{"compound": "CuTaO3", "space_group": "R-3c", "method": "r2SCANh", "static dielectric constant": 228.7}
{"compound": "Zr₄Cr", "space_group": "I4/m", "method": "r²SCAN", "plasma frequency [eV]": 2.94, "rms Fermi velocity [×10⁵ m/s]": 2.40, "resistivity times mean free path [×10⁻¹⁶ Ω m²]": 14.9, "lowest plasma frequency [eV]": 2.43, "highest plasma frequency [eV]": 3.76, "resistivity times mean free path along best axis [×10⁻¹⁶ Ω m²]": 9.24}
{"compound": "Cu₂TeCl₆", "space_group": "R-3", "system": "ultrathin sheet, 2 layers", "method": "r2SCAN+D3(BJ)", "cleavage energy [J/m2]": 0.26}
{"compound": "B20 MnSi", "space_group": "P2₁3", "method": "Meep, on r2SCAN", "wire-grid extinction ratio at 365 nm [dB]": 26.7, "wire-grid transmittance at 365 nm [%]": 66}